DFT results

- cubic SrSnNbTiO6 (F-43m): GGA-PBE unit-cell volume (40 atoms) 513.9 Å³
- Au4Al3 (Fmmm): r²SCAN cell volume V (28 atoms) 460.6 Å³